{"formula": "monoclinic BiAsTe₃", "sg": "P2₁/m", "xc": "DFT-r2SCAN", "cell volume per atom [Å3/atom]": 34.0}
{"formula": "orthorhombic SnSrS₂", "sg": "Amm2", "xc": "rev-vdW-DF2", "cell volume per atom [Å3/atom]": 25.4}